{"formula": "tetragonal Ir2La3B2N3", "sg": "I4/mmm, #139", "xc": "DFT (r2SCAN)", "states at the Fermi level per eV per atom of its element (La 5d)": 0.27, "states at the Fermi level per eV per atom of its element (La 4f)": 0.037, "states at the Fermi level per eV per atom of its element (Ir 5d)": 0.36, "states at the Fermi level per eV per atom of its element (B 2p)": 0.26, "states at the Fermi level per eV per atom of its element (N 2p)": 0.068}
{"formula": "tetragonal PaLaPbO2", "sg": "I4mm, #107", "xc": "DFT (r2SCAN)", "states at the Fermi level per eV per atom of its element (O 2p)": 0.019}
{"formula": "monoclinic La6GeAs2S3", "sg": "C2/m, #12", "xc": "r2SCAN+rVV10", "states at the Fermi level per eV per atom of its element (La 5d)": 0.47, "states at the Fermi level per eV per atom of its element (La 4f)": 0.076, "states at the Fermi level per eV per atom of its element (Ge 4s)": 0.001, "states at the Fermi level per eV per atom of its element (Ge 4p)": 0.16, "states at the Fermi level per eV per atom of its element (As 4s)": 0.001, "states at the Fermi level per eV per atom of its element (As 4p)": 0.070}
{"formula": "hexagonal AlNbTiC", "sg": "P63mc, #186", "xc": "DFT (r2SCAN)", "states at the Fermi level per eV per atom of its element (Ti 3d)": 0.59, "states at the Fermi level per eV per atom of its element (Nb 4d)": 0.46, "states at the Fermi level per eV per atom of its element (Al 3p)": 0.13, "states at the Fermi level per eV per atom of its element (C 2p)": 0.037}
{"formula": "tetragonal RhBaPF", "sg": "P4/nmm, #129", "xc": "DFT (r2SCAN)", "states at the Fermi level per eV per atom of its element (Ba 5d)": 0.17, "states at the Fermi level per eV per atom of its element (Rh 4d)": 0.58, "states at the Fermi level per eV per atom of its element (P 3p)": 0.36, "states at the Fermi level per eV per atom of its element (F 2p)": 0.009}
{"formula": "Ni4PtSe8", "sg": "C2/m", "xc": "DFT (r2SCAN)", "states at the Fermi level per eV per atom of its element (Ni 3d)": 0.64, "states at the Fermi level per eV per atom of its element (Pt 5d)": 0.40, "states at the Fermi level per eV per atom of its element (Se 4p)": 0.48}
{"formula": "Ca3Pt2Zn2As4", "sg": "P-3m1", "xc": "DFT (r2SCAN)", "states at the Fermi level per eV per atom of its element (Ca 3d)": 0.16, "states at the Fermi level per eV per atom of its element (Pt 5d)": 0.53, "states at the Fermi level per eV per atom of its element (Zn 3d)": 0.002, "states at the Fermi level per eV per atom of its element (As 4s)": 0.012, "states at the Fermi level per eV per atom of its element (As 4p)": 0.37}
{"formula": "monoclinic Tl5I5Br", "sg": "C2/m, #12", "xc": "r2SCAN+rVV10", "states at the Fermi level per eV per atom of its element (Tl 6s)": 0.25, "states at the Fermi level per eV per atom of its element (Tl 6p)": 0.039, "states at the Fermi level per eV per atom of its element (I 5p)": 0.47, "states at the Fermi level per eV per atom of its element (Br 4p)": 0.18}
{"formula": "monoclinic La6Sb2Se3S", "sg": "C2/m, #12", "xc": "r2SCAN+rVV10", "states at the Fermi level per eV per atom of its element (La 5d)": 0.60, "states at the Fermi level per eV per atom of its element (La 4f)": 0.13, "states at the Fermi level per eV per atom of its element (Sb 5s)": 0.002, "states at the Fermi level per eV per atom of its element (Sb 5p)": 0.092, "states at the Fermi level per eV per atom of its element (Se 4p)": 0.052, "states at the Fermi level per eV per atom of its element (S 3p)": 0.046}
{"formula": "cubic Ni2NbMg", "sg": "Fm-3m, #225", "xc": "DFT (r2SCAN)", "states at the Fermi level per eV per atom of its element (Nb 4d)": 1.53, "states at the Fermi level per eV per atom of its element (Ni 3d)": 0.89}
{"formula": "monoclinic Bi3In8", "sg": "C2/m, #12", "xc": "r2SCAN+rVV10", "states at the Fermi level per eV per atom of its element (In 5s)": 0.13, "states at the Fermi level per eV per atom of its element (In 5p)": 0.32, "states at the Fermi level per eV per atom of its element (Bi 6s)": 0.045, "states at the Fermi level per eV per atom of its element (Bi 6p)": 0.45}
{"formula": "TlCoUS3", "sg": "Cmcm", "xc": "DFT (r2SCAN)", "states at the Fermi level per eV per atom of its element (Tl 6s)": 0.001, "states at the Fermi level per eV per atom of its element (Tl 6p)": 0.023, "states at the Fermi level per eV per atom of its element (Co 3d)": 0.17, "states at the Fermi level per eV per atom of its element (U 6d)": 0.11, "states at the Fermi level per eV per atom of its element (U 5f)": 1.08, "states at the Fermi level per eV per atom of its element (S 3p)": 0.044}
{"formula": "FePd15Sn4", "sg": "P4/mmm", "xc": "DFT (r2SCAN)", "states at the Fermi level per eV per atom of its element (Fe 3d)": 0.40, "states at the Fermi level per eV per atom of its element (Pd 4d)": 0.33, "states at the Fermi level per eV per atom of its element (Sn 5s)": 0.084, "states at the Fermi level per eV per atom of its element (Sn 5p)": 0.22}
{"formula": "orthorhombic Ga3CoTi12", "sg": "Pmm2, #25", "xc": "DFT (r2SCAN)", "states at the Fermi level per eV per atom of its element (Ti 3d)": 1.07, "states at the Fermi level per eV per atom of its element (Co 3d)": 0.88, "states at the Fermi level per eV per atom of its element (Ga 4s)": 0.013, "states at the Fermi level per eV per atom of its element (Ga 4p)": 0.18}
{"formula": "tetragonal Pt6WLi", "sg": "P4/mmm, #123", "xc": "DFT (r2SCAN)", "states at the Fermi level per eV per atom of its element (W 5d)": 0.43, "states at the Fermi level per eV per atom of its element (Pt 5d)": 0.56}
{"formula": "hexagonal GaZr5Sb3", "sg": "P63/mcm, #193", "xc": "DFT (r2SCAN)", "states at the Fermi level per eV per atom of its element (Zr 4d)": 0.56, "states at the Fermi level per eV per atom of its element (Ga 4s)": 0.013, "states at the Fermi level per eV per atom of its element (Ga 4p)": 0.11, "states at the Fermi level per eV per atom of its element (Sb 5s)": 0.010, "states at the Fermi level per eV per atom of its element (Sb 5p)": 0.079}
{"formula": "tetragonal InIr4MgSc2", "sg": "P4/mmm, #123", "xc": "DFT (r2SCAN)", "states at the Fermi level per eV per atom of its element (Sc 3d)": 0.32, "states at the Fermi level per eV per atom of its element (Ir 5d)": 0.21, "states at the Fermi level per eV per atom of its element (In 5s)": 0.034, "states at the Fermi level per eV per atom of its element (In 5p)": 0.36}
{"formula": "orthorhombic SnFeCdO4", "sg": "Imma, #74", "xc": "r2SCAN+U", "states at the Fermi level per eV per atom of its element (Cd 4d)": 0.00, "states at the Fermi level per eV per atom of its element (Fe 3d)": 0.26, "states at the Fermi level per eV per atom of its element (Sn 5s)": 0.005, "states at the Fermi level per eV per atom of its element (Sn 5p)": 0.00, "states at the Fermi level per eV per atom of its element (O 2p)": 0.005}
{"formula": "hexagonal GaTi2", "sg": "P63/mmc, #194", "xc": "DFT (r2SCAN)", "states at the Fermi level per eV per atom of its element (Ti 3d)": 0.93, "states at the Fermi level per eV per atom of its element (Ga 4s)": 0.012, "states at the Fermi level per eV per atom of its element (Ga 4p)": 0.13}
{"formula": "ε-Cu3Sb", "sg": "Pmmn", "xc": "DFT (r2SCAN)", "states at the Fermi level per eV per atom of its element (Cu 3d)": 0.076, "states at the Fermi level per eV per atom of its element (Sb 5s)": 0.082, "states at the Fermi level per eV per atom of its element (Sb 5p)": 0.32}
{"formula": "monoclinic In3Ti4Hf2", "sg": "C2/m, #12", "xc": "DFT (r2SCAN)", "states at the Fermi level per eV per atom of its element (Hf 5d)": 0.48, "states at the Fermi level per eV per atom of its element (Ti 3d)": 0.66, "states at the Fermi level per eV per atom of its element (In 5s)": 0.010, "states at the Fermi level per eV per atom of its element (In 5p)": 0.15}
{"formula": "orthorhombic AlGa2PtSc3Ge2", "sg": "Amm2, #38", "xc": "DFT (r2SCAN)", "states at the Fermi level per eV per atom of its element (Sc 3d)": 0.74, "states at the Fermi level per eV per atom of its element (Pt 5d)": 0.32, "states at the Fermi level per eV per atom of its element (Ga 4s)": 0.070, "states at the Fermi level per eV per atom of its element (Ga 4p)": 0.24, "states at the Fermi level per eV per atom of its element (Al 3p)": 0.21, "states at the Fermi level per eV per atom of its element (Ge 4s)": 0.033}
{"formula": "Zr11Sb18", "sg": "I-42d", "xc": "DFT (r2SCAN)", "states at the Fermi level per eV per atom of its element (Zr 4d)": 0.51, "states at the Fermi level per eV per atom of its element (Sb 5s)": 0.011, "states at the Fermi level per eV per atom of its element (Sb 5p)": 0.14}
{"formula": "Hf2Zr4In3N3", "sg": "C2/c", "xc": "DFT (r2SCAN)", "states at the Fermi level per eV per atom of its element (Hf 5d)": 0.52, "states at the Fermi level per eV per atom of its element (Zr 4d)": 0.65, "states at the Fermi level per eV per atom of its element (In 5s)": 0.012, "states at the Fermi level per eV per atom of its element (In 5p)": 0.18, "states at the Fermi level per eV per atom of its element (N 2p)": 0.053}
{"formula": "orthorhombic Nb4CoTe4", "sg": "Pbam, #55", "xc": "r2SCAN+rVV10", "states at the Fermi level per eV per atom of its element (Co 3d)": 0.67, "states at the Fermi level per eV per atom of its element (Nb 4d)": 0.72, "states at the Fermi level per eV per atom of its element (Te 5s)": 0.005, "states at the Fermi level per eV per atom of its element (Te 5p)": 0.15}
{"formula": "tetragonal CoMnSi2", "sg": "P4/mmm, #123", "xc": "DFT (r2SCAN)", "states at the Fermi level per eV per atom of its element (Mn 3d)": 0.22, "states at the Fermi level per eV per atom of its element (Co 3d)": 0.15, "states at the Fermi level per eV per atom of its element (Si 3p)": 0.047}
{"formula": "rhombohedral UAg6F12", "sg": "R-3, #148", "xc": "DFT (r2SCAN)", "states at the Fermi level per eV per atom of its element (Ag 4d)": 0.78, "states at the Fermi level per eV per atom of its element (U 6d)": 0.010, "states at the Fermi level per eV per atom of its element (U 5f)": 0.042, "states at the Fermi level per eV per atom of its element (F 2p)": 0.15}
{"formula": "orthorhombic Pt7RhLa2P", "sg": "Amm2, #38", "xc": "DFT (r2SCAN)", "states at the Fermi level per eV per atom of its element (La 5d)": 0.25, "states at the Fermi level per eV per atom of its element (La 4f)": 0.040, "states at the Fermi level per eV per atom of its element (Rh 4d)": 0.33, "states at the Fermi level per eV per atom of its element (Pt 5d)": 0.36, "states at the Fermi level per eV per atom of its element (P 3p)": 0.25}
{"formula": "orthorhombic Pd5Ba2As3", "sg": "Ibam, #72", "xc": "DFT (r2SCAN)", "states at the Fermi level per eV per atom of its element (Ba 5d)": 0.46, "states at the Fermi level per eV per atom of its element (Pd 4d)": 0.48, "states at the Fermi level per eV per atom of its element (As 4s)": 0.036, "states at the Fermi level per eV per atom of its element (As 4p)": 0.76}
{"formula": "tetragonal Ag7MgBa2", "sg": "P-4m2, #115", "xc": "DFT (r2SCAN)", "states at the Fermi level per eV per atom of its element (Ba 5d)": 0.74, "states at the Fermi level per eV per atom of its element (Ag 4d)": 0.033}
{"formula": "tetragonal CoCr8", "sg": "I4/mmm, #139", "xc": "DFT (r2SCAN)", "states at the Fermi level per eV per atom of its element (Cr 3d)": 0.36, "states at the Fermi level per eV per atom of its element (Co 3d)": 1.20}
{"formula": "orthorhombic Cu7Ni5", "sg": "Cmmm, #65", "xc": "DFT (r2SCAN)", "states at the Fermi level per eV per atom of its element (Ni 3d)": 1.12, "states at the Fermi level per eV per atom of its element (Cu 3d)": 0.13}